We ran r2SCAN meta-GGA on IrZrGe (space group P-6m2) and found that its unit cell volume (3 atoms) is 50.32 Å³.
When InBiS2 (space group P2/c) is calculated with PET-OMat-S (machine-learned potential), the cell volume V (Z = 2) is 211.6 Å³ and the volume per atom is 26.45 Å³.
When CdCeCsSe3 (space group Cmcm) is calculated with BEEF-vdW, the unit cell volume is 852.7 Å³ and the number of atoms in the cell is 24.
We ran r2SCAN meta-GGA on In5Lu5Te8Se2 (space group R3m) and found that its unit cell volume (hexagonal axes) is 1918 Å³ and its number of formula units Z is 3.
We ran r2SCAN meta-GGA on MnW4Si2 (space group C2/c) and found that its volume of the unit cell is 785.7 Å³, its number of formula units Z is 8 and its volume per atom is 14.03 Å³.
We ran PET-OMat-S (machine-learned potential) on Au3Ni4 (space group I4/mmm) and found that its conventional cell volume is 193.6 Å³ and its number of formula units Z is 2.
When Co2MoNbSi2 (space group Pmn21) is calculated with r2SCAN+rVV10, the unit-cell volume is 152.2 Å³, the number of atoms in the cell is 12 and the volume per atom is 12.69 Å³.
When In4Sb3As (space group P-43m) is calculated with DFT (PBEsol), the conventional cell volume is 264.0 Å³, the number of formula units Z is 1 and the volume per atom is 33.00 Å³.
We ran r2SCAN+D4 on A15 AlMo3 (space group Pm-3n) and found that its cell volume is 120.1 Å³, its number of atoms in the cell is 8 and its volume per atom is 15.01 Å³.
We ran r2SCAN meta-GGA on IrAg2NaCl6 (space group R-3) and found that its unit cell volume (hexagonal axes, 30 atoms) is 690.3 Å³.
We ran r2SCAN meta-GGA on Rb2Mn2C12O12·2H2O (space group P21/c) and found that its unit cell volume is 776.6 Å³ and its number of formula units Z is 2.
When SnAg4Sb (space group P4/mmm) is calculated with HSE06 hybrid DFT, the cell volume V is 123.3 Å³, the number of formula units Z is 1 and the volume per atom is 20.55 Å³.